Calculated properties

Nb3Zn (space group Pm-3m) | r2SCAN | 400–700 nm absorption cross section per volume of a sphere in water in the small-particle limit: 9.6 μm²/μm³ | 700–1350 nm absorption cross section per volume of a sphere in water in the small-particle limit: 4.9 μm²/μm³
Am2TiO4 (space group I4/mmm) | r2SCAN+U | 400–700 nm absorption cross section per volume of a sphere in water in the small-particle limit: 14 μm²/μm³ | 700–1350 nm absorption cross section per volume of a sphere in water in the small-particle limit: 12 μm²/μm³
CaNiPdGa2 (space group I-4m2) | r2SCAN | 400–700 nm absorption cross section per volume of a sphere in water in the small-particle limit: 24 μm²/μm³ | 700–1350 nm absorption cross section per volume of a sphere in water in the small-particle limit: 4.7 μm²/μm³
MnIr2Ga4 (space group R-3m) | r2SCAN | 400–700 nm absorption cross section per volume of a sphere in water in the small-particle limit: 19 μm²/μm³ | 700–1350 nm absorption cross section per volume of a sphere in water in the small-particle limit: 5.0 μm²/μm³
Ti2AgZn (space group P4mm) | r2SCAN | 400–700 nm absorption cross section per volume of a sphere in water in the small-particle limit: 16 μm²/μm³ | 700–1350 nm absorption cross section per volume of a sphere in water in the small-particle limit: 4.0 μm²/μm³
BaLaZn4 (space group P6/mmm) | r2SCAN | 400–700 nm absorption cross section per volume of a sphere in water in the small-particle limit: 25 μm²/μm³ | 700–1350 nm absorption cross section per volume of a sphere in water in the small-particle limit: 5.8 μm²/μm³
La3CuAu2 (space group Cmmm) | r2SCAN | 400–700 nm absorption cross section per volume of a sphere in water in the small-particle limit: 28 μm²/μm³ | 700–1350 nm absorption cross section per volume of a sphere in water in the small-particle limit: 7.5 μm²/μm³
Mg2Zn15Ga2 (space group R-3m) | r2SCAN | 400–700 nm absorption cross section per volume of a sphere in water in the small-particle limit: 5.8 μm²/μm³ | 700–1350 nm absorption cross section per volume of a sphere in water in the small-particle limit: 2.1 μm²/μm³
Sr3La2Pt4Zn2 (space group P-3m1) | r2SCAN+rVV10 | 400–700 nm absorption cross section per volume of a sphere in water in the small-particle limit: 29 μm²/μm³ | 700–1350 nm absorption cross section per volume of a sphere in water in the small-particle limit: 7.4 μm²/μm³
YRh2B (space group Cmcm) | r2SCAN | 400–700 nm absorption cross section per volume of a sphere in water in the small-particle limit: 15 μm²/μm³ | 700–1350 nm absorption cross section per volume of a sphere in water in the small-particle limit: 4.2 μm²/μm³
CeRh3 (space group Pm-3m) | r2SCAN | 400–700 nm absorption cross section per volume of a sphere in water in the small-particle limit: 12 μm²/μm³ | 700–1350 nm absorption cross section per volume of a sphere in water in the small-particle limit: 3.0 μm²/μm³
TaRuS4 (space group Amm2) | r2SCAN+rVV10 | 400–700 nm absorption cross section per volume of a sphere in water in the small-particle limit: 8.1 μm²/μm³ | 700–1350 nm absorption cross section per volume of a sphere in water in the small-particle limit: 2.0 μm²/μm³
KHPo (space group Pm) | r2SCAN+rVV10 | 400–700 nm absorption cross section per volume of a sphere in water in the small-particle limit: 27 μm²/μm³ | 700–1350 nm absorption cross section per volume of a sphere in water in the small-particle limit: 1.0 μm²/μm³
Sc6Pd5Bi (space group Immm) | r2SCAN | 400–700 nm absorption cross section per volume of a sphere in water in the small-particle limit: 22 μm²/μm³ | 700–1350 nm absorption cross section per volume of a sphere in water in the small-particle limit: 9.3 μm²/μm³
Zr4AgZn5 (space group P4/mmm) | r2SCAN | 400–700 nm absorption cross section per volume of a sphere in water in the small-particle limit: 14 μm²/μm³ | 700–1350 nm absorption cross section per volume of a sphere in water in the small-particle limit: 4.5 μm²/μm³
Pd4Pt5Cu (space group P4/mmm) | r2SCAN | 400–700 nm absorption cross section per volume of a sphere in water in the small-particle limit: 13 μm²/μm³ | 700–1350 nm absorption cross section per volume of a sphere in water in the small-particle limit: 2.3 μm²/μm³
PdZn2In (space group Cmcm) | r2SCAN | 400–700 nm absorption cross section per volume of a sphere in water in the small-particle limit: 15 μm²/μm³ | 700–1350 nm absorption cross section per volume of a sphere in water in the small-particle limit: 3.2 μm²/μm³
Mg4AuSn (space group R-3m) | r2SCAN | 400–700 nm absorption cross section per volume of a sphere in water in the small-particle limit: 18 μm²/μm³ | 700–1350 nm absorption cross section per volume of a sphere in water in the small-particle limit: 6.4 μm²/μm³
SnNb6S8 (space group P-3) | r2SCAN | 400–700 nm absorption cross section per volume of a sphere in water in the small-particle limit: 13 μm²/μm³ | 700–1350 nm absorption cross section per volume of a sphere in water in the small-particle limit: 5.0 μm²/μm³
β-ZrSi (space group Cmcm) | r2SCAN | 400–700 nm absorption cross section per volume of a sphere in water in the small-particle limit: 14 μm²/μm³ | 700–1350 nm absorption cross section per volume of a sphere in water in the small-particle limit: 5.5 μm²/μm³
Zr2PtSi (space group Amm2) | r2SCAN | 400–700 nm absorption cross section per volume of a sphere in water in the small-particle limit: 16 μm²/μm³ | 700–1350 nm absorption cross section per volume of a sphere in water in the small-particle limit: 5.0 μm²/μm³
CsKHg2Sb2 (space group P-3m1) | r2SCAN+rVV10 | 400–700 nm absorption cross section per volume of a sphere in water in the small-particle limit: 9.5 μm²/μm³ | 700–1350 nm absorption cross section per volume of a sphere in water in the small-particle limit: 3.0 μm²/μm³
Ba3Ru2Sn7 (space group Cmmm) | r2SCAN | 400–700 nm absorption cross section per volume of a sphere in water in the small-particle limit: 19 μm²/μm³ | 700–1350 nm absorption cross section per volume of a sphere in water in the small-particle limit: 6.2 μm²/μm³
PdPtP (space group Pnma) | r2SCAN | 400–700 nm absorption cross section per volume of a sphere in water in the small-particle limit: 15 μm²/μm³ | 700–1350 nm absorption cross section per volume of a sphere in water in the small-particle limit: 4.6 μm²/μm³